First-principles data

Task: estimate the r²SCAN with HSE06 band edges result for C on As's site in RhSbAs [P21/c] (in the growth that favours it most).
Answer: formation energy with the Fermi level at midgap 3.71 eV

Q: What does r²SCAN+rVV10 with HSE06 band edges give for F substituting for Se (FSe) in SrCa₂Se₃ [P3̄m1] (2d site at (1/3, 2/3, 0.82), at the chemical potential limit minimizing the defect formation energy)?
A: The formation energy with the Fermi level at midgap is -0.12 eV.

Task: estimate the r²SCAN+rVV10 with HSE06 band edges result for Mg substituting for Cu (MgCu) in BaYCuTe₂Se [Cmcm] (under the most favorable growth conditions for the defect).
Answer: formation energy with the Fermi level at midgap 0.53 eV

Q: What does r²SCAN with HSE06 band edges give for a vacant Ta site (VTa) in Sr₂YTaO₆ [P2₁/c] (under the most favorable growth conditions for the defect)?
A: The formation energy with the Fermi level at midgap is 5.16 eV.

Q: What does r²SCAN+rVV10 with HSE06 band edges give for a H interstitial defect (Hᵢ) in SrPTe₃ [P2₁/c] (under the most favorable growth conditions for the defect)?
A: The formation energy with the Fermi level at midgap is 1.65 eV.

Task: estimate the r²SCAN with HSE06 band edges result for a H interstitial defect (Hᵢ) in Mg₆SnO₈ [Fm3̄m] (under the most favorable growth conditions for the defect) (remark: further charges may be stable; The perfect crystal gains by a distortion that a defect or a carrier set off in another calculation, so it is probably unstable at 0 K, and these numbers are for the undistorted form).
Answer: formation energy with the Fermi level at midgap 0.62 eV

Q: What does r²SCAN with HSE06 band edges give for Si substituting for Al (SiAl) in sapphire (Al₂O₃) (under the most favorable growth conditions for the defect)?
A: The formation energy with the Fermi level at midgap is 0.72 eV.

Q: What does r²SCAN with HSE06 band edges give for Li substituting for Mg (LiMg) in Mg₃BN₃ [P6₃/mmc] (4f site at (1/3, 2/3, 0.12), at the chemical potential limit minimizing the defect formation energy) (remark: further charges may be stable)?
A: The formation energy with the Fermi level at midgap is 1.23 eV.

Q: What does r²SCAN with HSE06 band edges give for a vacant Si site (VSi) in LiSi₂N₃ [Cmc2₁] (under the most favorable growth conditions for the defect)?
A: The formation energy with the Fermi level at midgap is 5.04 eV.

Task: estimate the r²SCAN+rVV10 with HSE06 band edges result for Al substituting for Mg (AlMg) in ordered MgSe₀.₇₅S₀.₂₅ [Pmn2₁] (2a position (0, 0.83, 0.48), optimal growth conditions for forming this defect) (remark: further charges may be stable).
Answer: formation energy with the Fermi level at midgap -0.42 eV

Task: estimate the r²SCAN with HSE06 band edges result for In substituting for Sn (InSn) in Nb₂NiRuSn₂ [I4̄2d] (under the most favorable growth conditions for the defect).
Answer: formation energy with the Fermi level at midgap 0.77 eV

Task: estimate the r²SCAN with HSE06 band edges result for Cr substituting for Ga (CrGa) in ordered Ga₀.₇₅Al₀.₂₅P [I4̄2m] (2a position (0, 0, 0), optimal growth conditions for forming this defect).
Answer: formation energy with the Fermi level at midgap 1.50 eV

Task: estimate the r²SCAN with HSE06 band edges result for Pd substituting for Zn (PdZn) in B4 ZnO (under the most favorable growth conditions for the defect).
Answer: formation energy with the Fermi level at midgap 2.04 eV

Q: What does r²SCAN with HSE06 band edges give for In vacancy in InAlN2 [Pmc21] (in equilibrium with the phases into which the crystal would decompose)?
A: The formation energy with the Fermi level at midgap is 5.99 eV.

Q: What does r²SCAN with HSE06 band edges give for a vacant Zn site (VZn) in wurtz-kesterite Cu₂ZnSiS₄ (under the most favorable growth conditions for the defect) (remark: further charges may be stable)?
A: The formation energy with the Fermi level at midgap is -0.03 eV.

Q: What does r²SCAN+rVV10 with HSE06 band edges give for Y substituting for Th (YTh) in BaThBr₆ [Pmma] (under the most favorable growth conditions for the defect) (remark: further charges may be stable)?
A: The formation energy with the Fermi level at midgap is 0.58 eV.